Calculated properties

formula; space group; theory; result
tetragonal OsFeSr2O6; -; r2SCAN+U; cell volume (Z = 2) 243.6 Å³
monoclinic silver lanthanum tungstate; C2/m; vdW-DF-cx; unit cell volume (48 atoms) 660.7 Å³
orthorhombic OsScB2; Pnma; PBE; "unit-cell volume 181.8 Å³; number of formula units Z 4"
Mg2BeN2; P21/c; r2SCAN; "unit-cell volume (20 atoms) 184.4 Å³; volume per atom 9.220 Å³"